Crystal  Symmetry  Theory  Remark  Total spin moment per formula unit [μB]
In3S4  C2/m, No. 12  DFT-r2SCAN  -  0.00
CsCl-type RhSi  -  DFT-PBEsol  -  0.00
BaSrGdBiO6  P-1, No. 2  DFT-r2SCAN  the magnetic order is undecided  0.00
PbY5Te4  Immm, No. 71  r²SCAN+rVV10  -  0.00